Calculated properties

r2SCAN meta-GGA predicts that CaVRu2 in P4/mmm, tetragonal has a cell volume per atom of 16 Å3/atom.

DFT (PBEsol) predicts that ordered Hf0.5Ti1.5SiC3 in P3m1, trigonal has a lowest ω_opt(Γ) (< 0 if imaginary) of 29.69 1/cm.

r2SCAN meta-GGA gives YNi4Ge2 in P42/mnm, tetragonal an E_f of -0.5 eV atom⁻¹.

r2SCAN meta-GGA predicts that YMn2PN in Cmcm, orthorhombic has a d(log moment)/d(log volume) of 1.28 and an incompressibility K of 113 GPa.

r2SCAN meta-GGA predicts that NiSeS in P213 (at 600 K) has a phonon thermal conductivity of 3.6 W/m-K, a κL (isotopically pure) of 3.7 W/m-K, a lattice thermal conductivity at a crystallite size of 100 nm of 2.8 W/m-K, a lattice contribution to the thermal diffusivity of 1.5 mm²/s, an isochoric volumetric heat capacity of 2.41 MJ/(m³ K) and a heat-capacity-weighted anharmonic linewidth (% of frequency) of 2.4.

DFT (PBEsol) gives ordered In0.5Al0.5Se in C2/m, monoclinic a lowest ω_opt(Γ) (< 0 if imaginary) of 25.57 1/cm.

HSE06 hybrid DFT gives SrScS2 in R-3m (on the lattice of CaScS2) an average DOS within approximately ±0.2 eV of the Fermi level of 0.319 states/eV per atom, a ⟨vF⟩ of 6.670 10⁵ m/s, a Voigt–Reuss–Hill shear modulus of 61.13 GPa, a Hill-averaged Young's modulus of 154.4 GPa, a C11 of 178.8 GPa and a C12 of 55.52 GPa.

DFT (PBEsol) gives NbW2Mo in Fm-3m (remark: without LO-TO splitting) a maximum zone-center phonon frequency (no LO-TO splitting) of 248 1/cm.

HSE06 hybrid DFT gives Ca2GaTcO6 in P21/c, monoclinic a calculated minimum direct band gap of 1.39 eV.

r2SCAN meta-GGA predicts that V10Ge7 in P-31m has a shortest V–Ge distance of 2.39 Å and a V–V nearest-neighbor distance of 2.52 Å.

optB88-vdW predicts that AuAg2 in Immm, orthorhombic has a cell volume per atom of 18 Å3/atom.

r2SCAN+rVV10 predicts that Ba2Pd4AgBi3 in P-4m2, tetragonal has an average net Bader charge per Ba atom of 1.30 e, an average net Bader charge per Pd atom of -0.58 e, an average net Bader charge per Ag atom of -0.12 e and an average net Bader charge per Bi atom of -0.05 e.

r2SCAN meta-GGA gives ordered BaHf0.5Ti0.5N2 in P4mm, tetragonal a hole eff. mass (ab plane) of 0.57 m_e and an effective hole mass along the crystallographic c axis of 12 m_e.

r2SCAN meta-GGA gives Zr3SnCN in P-3m1 a plasma frequency of 3.34 eV, a r.m.s. Fermi speed of 5.77 ×10⁵ m/s, a ρλ of 26.8 ×10⁻¹⁶ Ω m², a minimum plasma frequency of 1.95 eV, a maximum plasma frequency of 3.86 eV and a resistivity × MFP along the best axis of 20.3 ×10⁻¹⁶ Ω m².

r2SCAN with spin–orbit coupling predicts that free holes in BaLu2O4 in Pnma, orthorhombic has a thermoelectric power (TEP) at room temperature with doping of 1e+18 per cubic centimetre of 662 uV/K, a thermoelectric power (TEP) at room temperature with doping of 1e+19 per cubic centimetre of 465 uV/K, a thermoelectric power (TEP) at room temperature with doping of 1e+20 per cubic centimetre of 274 uV/K and a thermoelectric power (TEP) at room temperature with doping of 1e+21 per cubic centimetre of 108 uV/K.

r2SCAN meta-GGA predicts that Os-189 Mossbauer data on SrPb2OsO6 in P21/c, monoclinic has an osmium isomer shift δIS (rel. to Ir-189 source) of -0.80 mm/s.

DFT-LDA predicts that YAl2Si2 in C2/m, monoclinic has an average DOS within approximately ±0.2 eV of the Fermi level of 0.579 states/eV per atom, an orientationally averaged unscreened plasma frequency of 6.463 eV and a ρ × λ (directional average) of 8.680 10⁻¹⁶ Ω m².

HSE06 hybrid DFT gives B2SbAs in P-4m2, tetragonal a calculated band gap Eg of 1.4 eV.

r2SCAN meta-GGA predicts that CaAu4Zn2Ga in R-3m has a calculated Eg (with SOC) of 0.00 eV.

r2SCAN+U predicts that CsIn2NpCl6 in R3, rhombohedral has a hull distance of 63 meV per atom and a density of 3.66 g/cm^3.

HSE06 hybrid DFT gives Sr2InRuO6 in P21/c, monoclinic a calculated band gap Eg of 2.6 eV.

r2SCAN+rVV10 predicts that the Rb2Te (111) (Fm-3m)/AlInN2 (100) (Pmc21) [wurtzite (11-20)] interface has a work of separation (WoS) of 0.437 J/m^2, a minimum distance across the interface d_min of 2.86 Å and an interface dipole potential step ΔV of -2.40 eV.

r2SCAN with spin–orbit coupling gives electrons in NaTa3N5 in Cmcm (remark: The undoped crystal's own electrons and holes change the coefficient by 10 μV/K or more up to 10²¹ per cm³ at 300 K, up to 10²¹ at 600 K and up to 10²¹ at 900 K, and the second set's often at heavier doping and lower temperature too. Those values, of which some even have their sign reversed, hang on the overlap, and on giving electrons and holes the same relaxation time. r2SCAN can close a real gap. HSE06 gives these bands no gap) a thermoelectric power (TEP) at room temperature with doping of 1e+18 per cubic centimetre of 6 uV/K, a thermoelectric power (TEP) at room temperature with doping of 1e+19 per cubic centimetre of 6 uV/K, a thermoelectric power (TEP) at room temperature with doping of 1e+20 per cubic centimetre of 6 uV/K and a thermoelectric power (TEP) at room temperature with doping of 1e+21 per cubic centimetre of 9 uV/K.

r2SCAN meta-GGA gives Ti8Mo2Ir in C2/m, monoclinic a DOS(EF) (with SOC) of 0.99 per eV per atom.

r2SCAN with spin–orbit coupling gives 1T-PtSe2 (remark: The undoped crystal's own electrons and holes change the coefficient by 10 μV/K or more up to 10²⁰ per cm³ at 300 K, up to 10²⁰ at 600 K and up to 10²¹ at 900 K, and the second set's often at heavier doping and lower temperature too. Those values, of which some even have their sign reversed, hang on the overlap, and on giving electrons and holes the same relaxation time. r2SCAN can close a real gap. HSE06 gives these bands no gap) an intrinsic a-axis thermopower at room temperature of -64 uV/K, an intrinsic a-axis thermopower at 600 K of -88 uV/K, an intrinsic a-axis thermopower at 900 K of -80 uV/K, an undoped thermopower at room temperature with ∇T along c of -45 uV/K, an undoped thermopower at 600 K with ∇T along c of -75 uV/K and an undoped thermopower at 900 K with ∇T along c of -82 uV/K.

HSE06 hybrid DFT predicts that Cu2HgSiTe2S2 in C2, monoclinic has a calculated band gap Eg of 1.1 eV.

r2SCAN meta-GGA gives Y2Ru2In in Immm, orthorhombic a real relative permittivity (n² − k²) at 633 nm of 2.3 and a dielectric loss factor ε″ at 633 nm wavelength of 19.

r2SCAN+rVV10 predicts that the FeNi (101) (P4/mmm)/Cs2O (0001) (R-3m) interface has a minimum distance across the interface d_min of 3.60 Å and an interface dipole potential step ΔV of 3.45 eV.

rVV10 gives CV2 in P-3m1, trigonal (remark: doubtful) a ⟨vF⟩ of 2.069 10⁵ m/s.

r2SCAN meta-GGA predicts that AgAu6Ga in Amm2 has a color coordinate L* of 88, an a* of 1, a b* of 14 and a CIELAB chroma C* of 14.

r2SCAN+rVV10 gives Rb4CaBr6 in R-3c, rhombohedral a vibrational contribution to the free energy at 50 K of 14 meV per atom, a vibrational contribution to the free energy at 100 K of 5 meV per atom, a vibrational contribution to the free energy at 200 K of -29 meV per atom, a vibrational contribution to the free energy at 298 K of -75 meV per atom, a vibrational contribution to the free energy at 600 K of -260 meV per atom and a vibrational contribution to the free energy at 1000 K of -566 meV per atom.

r2SCAN with HSE06 band edges gives Hg on the S site in ordered Mg0.5Hg0.5S in P3m1, trigonal (Wyckoff position 1a (0, 0, 0.63)) a zero-phonon line (ZPL) for hole capture at q = 0 of 1.12 eV, a structural relaxation energy after a defect of charge 0 captures a hole of 0.48 eV, an average vibrational quantum for hole capture by a center of charge 0 of 19 meV, a classical hole capture barrier from the configuration coordinate diagram (initial charge 0) of 0.22 eV, an emission peak energy for radiative hole capture in charge state 0 of 0.64 eV and a luminescence band width at room temperature for capture of a hole by the defect with charge 0 of 0.38 eV.